DFT results

rev-vdW-DF2 predicts that S2Cl2I2 (C2/c, #15) has a volume of the conventional unit cell of 877.2 Å³ and a number of formula units Z of 4.
DFT (PBEsol) predicts that Y2ScAlN4 (R-3m) has a conventional cell volume (hexagonal axes) of 288.2 Å³ and a number of formula units Z of 3.
r2SCAN meta-GGA predicts that Rh2Ni3Fe3 (Pmmm, #47) has a cell volume V (8 atoms) of 96.88 Å³.
r2SCAN meta-GGA gives Nb42Hf7Ge23 (Pm, #6) a unit-cell volume of 1262 Å³ and a number of formula units Z of 1.
HSE06 hybrid DFT predicts that SrLaRu2Ge2 (P4mm) has a cell volume (Z = 1) of 137.6 Å³ and a volume per atom of 22.93 Å³.
HSE06 hybrid DFT predicts that Be3N2 (P6_3/mmc, #194) has a volume of the unit cell (10 atoms) of 67.19 Å³ and a volume per atom of 6.719 Å³.
r2SCAN+rVV10 predicts that NbTi2SSe5 (P3m1) has a volume of the unit cell of 194.3 Å³ and a number of formula units Z of 1.
r2SCAN meta-GGA predicts that BaEuCN2Br2 (Cm, #8) has a volume of the unit cell of 344.4 Å³ and a number of formula units Z of 2.
PET-OMat-S (machine-learned potential) gives MoSi2C3 (Cmc2_1, #36) a cell volume (Z = 4) of 270.2 Å³.
r2SCAN+U gives Fe2Sr3SiO8 (Pmc2_1, #26) a volume of the unit cell (28 atoms) of 366.5 Å³.
MEAM (force field) predicts that L10 FePt (P4/mmm) has a volume of the unit cell (2 atoms) of 26.67 Å³.
PET-OMat-S (machine-learned potential) gives ScPd2 (Fd-3m) a unit cell volume (Z = 8) of 421.3 Å³.
r2SCAN+rVV10 predicts that PtCuAgS2 (P-4m2, #115) has a volume of the conventional unit cell (Z = 16) of 1402 Å³.
r2SCAN+rVV10 predicts that PbSr5S6 (C2/m, #12) has a cell volume V (Z = 2) of 650.4 Å³ and a volume per atom of 27.10 Å³.
PET-MAD-S 1.6 (machine-learned potential) gives stannite Cu2CdSiTe4 (I-42m) a unit-cell volume (16 atoms) of 448.6 Å³.
r2SCAN meta-GGA gives Hf5ScN4 (C2/m, #12) a unit cell volume (Z = 2) of 277.2 Å³ and a volume per atom of 13.86 Å³.
r2SCAN meta-GGA predicts that BiScIn2O6 (R3) has a unit cell volume (hexagonal axes) of 399.6 Å³ and a number of formula units Z of 3.
PBE+U gives Co2Mg4O7 (Cmc2_1, #36) a volume of the unit cell (52 atoms) of 536.6 Å³ and a volume per atom of 10.32 Å³.
rev-vdW-DF2 gives GeI4 (I-43m, #217) a volume of the unit cell (Z = 2) of 490.2 Å³ and a volume per atom of 49.02 Å³.
r2SCAN+rVV10 predicts that Pb2MnI6 (R-3m) has a cell volume (hexagonal axes) of 1054 Å³ and a number of formula units Z of 3.
SevenNet-0 (machine-learned potential) gives MgCd2O3 (Cm) a volume of the unit cell (24 atoms) of 368.2 Å³ and a volume per atom of 15.34 Å³.
r2SCAN+D3(BJ) predicts that Ta2S5 (C2/c) has a unit cell volume (28 atoms) of 588.9 Å³ and a volume per atom of 21.03 Å³.
MACE-MPA-0 (machine-learned potential) predicts that Al5Ti (C2/m, #12) has a cell volume of 193.5 Å³, a number of formula units Z of 2 and a volume per atom of 16.12 Å³.
PET-MAD-S 1.6 (machine-learned potential) predicts that Cu3TaS3Se (R3m) has a unit cell volume (hexagonal axes) of 509.4 Å³ and a number of atoms in the cell of 24.
DFT-LDA gives C6F6 (P2_1/c, #14) a unit cell volume (Z = 2) of 263.7 Å³.
HSE06 hybrid DFT predicts that Co4Mn2SiGe (P4/mmm, #123) has a unit cell volume (8 atoms) of 90.56 Å³.
r2SCAN meta-GGA gives TaVMoO8 (Cm) a volume of the unit cell (Z = 2) of 293.8 Å³.
r2SCAN+D4 gives AlGa3As3Sb (Amm2, #38) a cell volume V of 383.9 Å³, a number of formula units Z of 2 and a volume per atom of 23.99 Å³.
r2SCAN meta-GGA gives HfNF (Cc, #9) a conventional cell volume (Z = 16) of 680.6 Å³ and a volume per atom of 14.18 Å³.
DFT (PBEsol) predicts that BeK4P2 (R-3m, #166) has a volume of the unit cell (hexagonal axes) of 658.3 Å³ and a number of formula units Z of 3.
vdW-DF-cx predicts that Bi2AsS2 (C2/m, #12) has a unit-cell volume (Z = 4) of 500.4 Å³.
r2SCAN meta-GGA gives Pd2Te (Pnma, #62) a cell volume of 229.0 Å³ and a number of atoms in the cell of 12.